Computed values

We ran EAM (force field) on CuPt2Co in No. 139 and found that its unit cell volume is 102.7 Å³ and its number of formula units Z is 2.

We ran rev-vdW-DF2 on Ge2BiGaTe5 in No. 156 and found that its unit cell volume (9 atoms) is 260.7 Å³.

When Pb2AgLiI6 in No. 146 is calculated with DFT (r2SCAN), the unit cell volume (hexagonal axes, Z = 3) is 1147 Å³.

We ran DFT (r2SCAN) on Zn3Be2Se4Te in No. 44 and found that its unit cell volume (Z = 2) is 431.0 Å³ and its volume per atom is 21.55 Å³.

We ran r2SCAN+rVV10 on Ir7Mn in No. 225 (remark: not the ground state) and found that its unit cell volume is 447.1 Å³ and its number of atoms in the cell is 32.

We ran MACE-MPA-0 (machine-learned potential) on AlZnCo2Rh2Ti2 in No. 74 and found that its unit cell volume is 427.1 Å³ and its number of atoms in the cell is 32.

We ran DFT (r2SCAN) on Al7Ag in No. 123 and found that its unit cell volume (8 atoms) is 128.9 Å³.

When ZnHgO2 in No. 21 is calculated with DFT (r2SCAN), the unit cell volume (24 atoms) is 344.6 Å³ and the volume per atom is 14.36 Å³.